Simulation summary

SrTe2 [I4/mcm] / r2SCAN with spin–orbit coupling (remark: The undoped crystal's own electrons and holes change the coefficient by 10 μV/K or more up to 10¹⁸ per cm³ at 600 K and up to 10¹⁹ at 900 K, and the second set's often at heavier doping and lower temperature too. Those values, of which some even have their sign reversed, hang on the gap, and on giving electrons and holes the same relaxation time. r2SCAN usually makes a gap too narrow. HSE06 gives these bands a gap of 0.84 eV) / ratio of a-axis electrical conductivity to relaxation time at 300 K without doping: 0.00035 ×10¹⁸ per Ω m s / ratio of a-axis electrical conductivity to relaxation time at 600 K without doping: 0.12 ×10¹⁸ per Ω m s / ratio of a-axis electrical conductivity to relaxation time at 900 K without doping: 1.1 ×10¹⁸ per Ω m s / σ_c/τ (undoped, 300 K): 5.5e-05 ×10¹⁸ per Ω m s / σ_c/τ (undoped, 600 K): 0.018 ×10¹⁸ per Ω m s / σ_c/τ (undoped, 900 K): 0.15 ×10¹⁸ per Ω m s
Cd3ZnO4 [No. 65] / HSE06 with spin–orbit coupling / ratio of a-axis electrical conductivity to relaxation time at 600 K without doping: 0.00093 ×10¹⁸ per Ω m s / ratio of a-axis electrical conductivity to relaxation time at 900 K without doping: 0.036 ×10¹⁸ per Ω m s / intrinsic σ/τ along b at 600 K: 0.0011 ×10¹⁸ per Ω m s / intrinsic σ/τ along b at 900 K: 0.041 ×10¹⁸ per Ω m s / σ_c/τ (undoped, 600 K): 0.00092 ×10¹⁸ per Ω m s / σ_c/τ (undoped, 900 K): 0.036 ×10¹⁸ per Ω m s
α-SnSe [Pnma] / HSE06 with spin–orbit coupling / undoped conductivity σ divided by scattering time τ at 600 K: 0.00042 ×10¹⁸ per Ω m s / undoped conductivity σ divided by scattering time τ at 900 K: 0.021 ×10¹⁸ per Ω m s
Ba3BN3 [P4/mmm] / r2SCAN with spin–orbit coupling (remark: The undoped crystal's own electrons and holes change the coefficient by 10 μV/K or more up to 10¹⁸ per cm³ at 600 K and up to 10¹⁹ at 900 K, and the second set's often at heavier doping and lower temperature too. Those values hang on the gap, and on giving electrons and holes the same relaxation time. r2SCAN usually makes a gap too narrow. HSE06 gives these bands a gap of 1.31 eV) / ratio of a-axis electrical conductivity to relaxation time at 600 K without doping: 0.0063 ×10¹⁸ per Ω m s / ratio of a-axis electrical conductivity to relaxation time at 900 K without doping: 0.14 ×10¹⁸ per Ω m s / σ_c/τ (undoped, 600 K): 0.0011 ×10¹⁸ per Ω m s / σ_c/τ (undoped, 900 K): 0.032 ×10¹⁸ per Ω m s
La3NS3 [No. 62] / r2SCAN with spin–orbit coupling / ratio of a-axis electrical conductivity to relaxation time at 900 K without doping: 0.00033 ×10¹⁸ per Ω m s / intrinsic σ/τ along b at 900 K: 0.00049 ×10¹⁸ per Ω m s / σ_c/τ (undoped, 900 K): 0.00032 ×10¹⁸ per Ω m s
InGaAsP [No. 160] / HSE06 with spin–orbit coupling / undoped conductivity σ divided by scattering time τ at 300 K: 5.2e-06 ×10¹⁸ per Ω m s / undoped conductivity σ divided by scattering time τ at 600 K: 0.0058 ×10¹⁸ per Ω m s / undoped conductivity σ divided by scattering time τ at 900 K: 0.081 ×10¹⁸ per Ω m s
LiSmCu2P2 [No. 164] / r2SCAN with spin–orbit coupling (remark: The undoped crystal's own electrons and holes change the coefficient by 10 μV/K or more up to 10²¹ per cm³ at 300 K, up to 10²¹ at 600 K and up to 10²¹ at 900 K, and the second set's often at heavier doping and lower temperature too. Those values, of which some even have their sign reversed, hang on the overlap, and on giving electrons and holes the same relaxation time. r2SCAN can close a real gap. In the DFT code and without spin-orbit coupling, HSE06 gives these bands no gap) / ratio of a-axis electrical conductivity to relaxation time at 300 K without doping: 75 ×10¹⁸ per Ω m s / ratio of a-axis electrical conductivity to relaxation time at 600 K without doping: 77 ×10¹⁸ per Ω m s / ratio of a-axis electrical conductivity to relaxation time at 900 K without doping: 82 ×10¹⁸ per Ω m s / σ_c/τ (undoped, 300 K): 100 ×10¹⁸ per Ω m s / σ_c/τ (undoped, 600 K): 110 ×10¹⁸ per Ω m s / σ_c/τ (undoped, 900 K): 110 ×10¹⁸ per Ω m s
Ba5P4 [No. 64] / r2SCAN with spin–orbit coupling (remark: The undoped crystal's own electrons and holes change the coefficient by 10 μV/K or more up to 10¹⁸ per cm³ at 900 K, and the second set's often at heavier doping and lower temperature too. Those values hang on the gap, and on giving electrons and holes the same relaxation time. r2SCAN usually makes a gap too narrow. HSE06 gives these bands a gap of 1.52 eV) / undoped conductivity σ divided by scattering time τ at 600 K: 0.00021 ×10¹⁸ per Ω m s / undoped conductivity σ divided by scattering time τ at 900 K: 0.013 ×10¹⁸ per Ω m s